Computed values

crystal  space group  method  powder SHG coefficient [pm/V]  d_max for E(2ω) ∥ E(ω) [pm/V]  Miller coefficient [pm/V]
CdSb₂  Pna2₁  DFT-r2SCAN  62.7  97.7  0.046
AgCu₂PS₄  Pmn2₁  DFT-r2SCAN  12.6  21.2  0.040